According to HSE06+SOC, InAs/In0.8125Al0.1875As0.25P0.75 on InP(001) has a conduction-band offset (In0.8125Al0.1875As0.25P0.75 minus InAs) of 0.602 eV, a valence-band offset (InAs minus In0.8125Al0.1875As0.25P0.75) of 0.543 eV, a calculated energy gap of InAs of 0.319 eV and a calculated energy gap of In0.8125Al0.1875As0.25P0.75 of 1.46 eV.
According to DFT (r2SCAN), NiAs-type CrSe has a DOS at the Fermi level of 0.32 per eV per atom.
According to r2SCAN+SOC, free holes in La2BaO4 (Cmcm) has a maximum power factor per unit relaxation time (PF/τ) at 300 K of 26 ×10¹⁰ W/(m K² s), a maximum power factor per unit relaxation time (PF/τ) at 600 K of 37 ×10¹⁰ W/(m K² s) and a maximum power factor per unit relaxation time (PF/τ) at 900 K of 37 ×10¹⁰ W/(m K² s).
At the DFT (r2SCAN) level, V2MgAg2BaO8 (P-3) shows an E_hull of 0.0 meV/atom, an energy of cohesion of 5.32 eV atom⁻¹ and a theoretical density of 5.32 g cm⁻³.